Formula; Space group; Functional; Result
BaPd4O8; R-3m, #166; DFT (r2SCAN); "shear modulus 33.0 GPa; Young's modulus 87.2 GPa; Poisson ratio 0.32; density 5.41 g/cm³; hydrostatic bulk modulus 76.3 GPa; universal anisotropy index 2.5"
TiH2Br3; P63/mmc, #194; hybrid DFT (HSE06); computed least direct gap 2.40 eV
LaY2Pd2; P4/mbm, #127; DFT (r2SCAN); "mean Bader basin volume (La) 28.8 Å³; mean Bader basin volume (Y) 17.9 Å³; mean Bader basin volume (Pd) 30.2 Å³"
TlSe-type InGaSe2; -; GW (G0W0 from HSE06); computed band gap 0.54 eV